DFT results

| crystal | symmetry | functional | result |
|---|---|---|---|
| NaYSi2O6 | P21/c | r2SCAN | density-of-states mass of conduction electrons 0.51 m_e; effective density of states at the conduction band edge at 300 K 9.1e+18 per cm³; energy of the next conduction band above the lowest one 0.64 eV; effective mass of a hole (m*$_{h}$) 6.2 m_e; hole DOS effective mass 11 m_e; valence-band effective DOS at 300 K 9.7e+20 per cm³ |
| FeVO$_{4}$ (iron(III) vanadate) | Imma | r2SCAN+U | density-of-states mass of conduction electrons 1.8 m_e; effective density of states at the conduction band edge at 300 K 5.9e+19 per cm³; splitting between the lowest CB and the next like-spin CB 0.47 eV; effective mass of a hole (m*$_{h}$) 3.0 m_e; hole DOS effective mass 6.6 m_e; valence-band effective DOS at 300 K 4.2e+20 per cm³ |
| Rb$_{2}$CaCdCl$_{6}$ | Fm$\bar{3}$m | r2SCAN+rVV10 | density-of-states mass of conduction electrons 0.43 m_e; effective density of states at the conduction band edge at 300 K 7.1e+18 per cm³; energy of the next conduction band above the lowest one 1.23 eV; effective mass of a hole (m*$_{h}$) 2.3 m_e; hole DOS effective mass 8.8 m_e; valence-band effective DOS at 300 K 6.6e+20 per cm³ |
| NbO$_{2}$F (niobium dioxyfluoride) | Amm2 | r2SCAN | density-of-states mass of conduction electrons 1.5 m_e; effective density of states at the conduction band edge at 300 K 4.5e+19 per cm³; energy of the next conduction band above the lowest one 0.15 eV; effective mass of a hole (m*$_{h}$) 2.3 m_e; hole DOS effective mass 8.6 m_e; valence-band effective DOS at 300 K 6.3e+20 per cm³ |